- BeZnSn<sub>2</sub>As<sub>4</sub> (#82): PBEsol unit cell volume (Z = 2) 374.6 Å³
- Y<sub>5</sub>In<sub>3</sub> (#193): r2SCAN unit cell volume 470.9 Å³, number of atoms in the cell 16, volume per atom 29.43 Å³
- Sr2ZrTiO6 (P4/mmm): TPSS cell volume 132.7 Å³, number of formula units Z 1
- In<sub>2</sub>Al<sub>3</sub>P<sub>5</sub> (#44): PET-OMat-S (machine-learned potential) unit cell volume 457.3 Å³, number of formula units Z 2, volume per atom 22.87 Å³
- AgAlO2 (P63/mmc): r2SCAN unit cell volume 87.91 Å³, number of formula units Z 2, volume per atom 10.99 Å³
- rhombohedral ZnIn2S4 (R3m): PET-MAD-S 1.6+D3(BJ) (machine-learned potential) volume of the unit cell (hexagonal axes, 21 atoms) 476.0 Å³, volume per atom 22.66 Å³
- CaTl<sub>2</sub>Sn (#123): PBEsol volume of the conventional unit cell 106.6 Å³, number of atoms in the cell 4
- CaPt5 (P6/mmm): PET-OMat-S (machine-learned potential) volume of the conventional unit cell 111.4 Å³, number of atoms in the cell 6
- ZrTi2Ga5 (P4/mbm): r2SCAN+rVV10 unit cell volume 517.4 Å³, number of formula units Z 4
- Pb<sub>2</sub>FeNbO<sub>6</sub> (#225): r2SCAN (remark: not the ground state; doubtful: two programs disagree under PBEsol) unit cell volume 511.9 Å³, number of atoms in the cell 40
- NdIrPt2Be2 (Pmma): r2SCAN+rVV10 unit cell volume 179.6 Å³, number of formula units Z 2
- LaIr (#166): PBEsol volume of the unit cell (hexagonal axes, Z = 6) 351.4 Å³
- La<sub>5</sub>RuSe<sub>4</sub> (#87): r2SCAN unit-cell volume (Z = 2) 576.1 Å³
- NbMnAs (#189): SevenNet-0 (machine-learned potential) (remark: not the ground state) unit cell volume 130.9 Å³, number of formula units Z 3
- SrS<sub>2</sub>O (#41): PBEsol unit-cell volume (Z = 4) 359.1 Å³
- LiCaAs (#194): WC cell volume 122.1 Å³, number of formula units Z 2, volume per atom 20.35 Å³